| Compound | Symmetry | Functional | Remark | Result |
|---|---|---|---|---|
| FePtPdNi | I-4m2 | EAM (force field) | without LO-TO splitting | maximum zone-center phonon frequency (no LO-TO splitting) 255 cm-1 |
| UNa$_{2}$Cs$_{3}$Cl$_{9}$ | P$\bar{3}$m1 | r²SCAN+U | - | electron effective mass m$_{n}$* (density of states) 11 m_0; effective DOS N$_{c}$ (T = 300 K) 8.8e+20 cm⁻³; CB1–CB2 separation within the CBM spin channel 0.00 eV; energy offset to the CBM of the other spin channel 0.91 eV; hole mass 27 m_0; hole density-of-states effective mass 9.4 m_0 |